DFT results

At the r2SCAN level, SrAu4ZnIn (I-4m2) shows a hull distance of 30 meV/atom, a cohesive energy per atom of 3.25 eV atom⁻¹, a DOS(EF) of 0.35 per eV per atom, a γ_band of 5.74 mJ/(mol K²), a mass per unit volume of 12.38 g cm⁻³ and a DFT+SOC formation energy of -0.490 eV atom⁻¹.
According to r2SCAN+U, Cu₃Ni₄ZrO₁₂ (Im3̄, no. 204) has a hull distance of 93 meV/atom, a DOS(EF) of 0.17 per eV per atom, a γ_band of 8.2 mJ/(mol K²) and a mass per unit volume of 6.41 g cm⁻³.
According to r2SCAN, rutile CrO₂ has a hull distance of 0.0 meV/atom, a cohesive energy per atom of 5.24 eV atom⁻¹, a DOS(EF) of 0.14 per eV per atom, a γ_band of 0.99 mJ/(mol K²) and a mass per unit volume of 4.94 g cm⁻³. In the lab, it shows a cohesive energy of 5.16 eV per atom, a Sommerfeld coefficient of 2.499 mJ/(mol K²) (fit including T^3/2 magnon term, specific heat) and a density of 4.9 g/cm³.
At the r2SCAN+rVV10 level, rock-salt SnTe (Fm3̄m, no. 225) shows a hull distance of 0.0 meV/atom, a cohesive energy per atom of 3.27 eV atom⁻¹, a DOS(EF) of 0.002 per eV per atom, a γ_band of 0.012 mJ/(mol K²), a mass per unit volume of 6.46 g cm⁻³ and a DFT+SOC formation energy of -0.270 eV atom⁻¹. In experiments on it, the cohesive energy is 568 kJ/mol (heats of formation), the density is 6.445 g/cm³ (single crystal, 300 K) and the formation enthalpy is -59.4 kJ/mol.